Formula & Space group & System & Functional & Remark & Result \\
\hline
FeNi6As & P4/mmm, #123 & - & r²SCAN & - & plasma frequency ω_p 4.25 eV; rms Fermi velocity ⟨v_F²⟩^(1/2) 3.09 ×10⁵ m/s; bulk resistivity × electron mean free path 11.4 ×10⁻¹⁶ Ω m²; smallest intraband plasma frequency 3.90 eV; plasma frequency along the direction where it is highest 4.41 eV; resistivity–mean free path product along the best axis 10.8 ×10⁻¹⁶ Ω m² \\
cubic BAs & F-43m & As on B's site next to C on As's site & HSE06 & As_B–C_As can rearrange into a lower defect & complex binding energy (n-type limit, E_F = E_c, energy released on pairing) 1.27 eV \\
titanium dioxide & - & V_Ti-mediated Zr_Ti diffusion, anatase, q = -4 & HSE06 & The r2SCAN search in 96 sites also met a path whose top is at only about 2.0 eV; In earlier runs, with structures that HSE06 relaxed itself, its barrier was 2.70 eV, so r2SCAN's may not suit this or the later methods; this method missed its lab check & three-dimensional diffusion barrier 2.89 eV \\
LiCu3HfTe4 & P-43m, #215 & - & r²SCAN & - & bulk modulus K 40 GPa \\
AgInZrTe3(010) & P21/m, #11 & 8.2 Å film & HISS & - & computed VBM–CBM gap 1.23 eV \\
scandium(III) selenide(010) & Fddd, #70 & 5.4 Å film & PBEsol & - & surface energy σ 0.48 J/m2 \\
Pt2RhIn & P4/mmm, #123 & - & r²SCAN & - & real relative permittivity (n² − k²) at 633 nm -1.3; absorptive part ε_2 of the complex permittivity for 633 nm light 25 \\
LaC8 & P6/mmm & (10-11) surface, 12.7 Å film & HISS+SOC & - & mean density of states in a window of roughly ±0.2 eV centred on E_F 0.138 states/eV per atom \\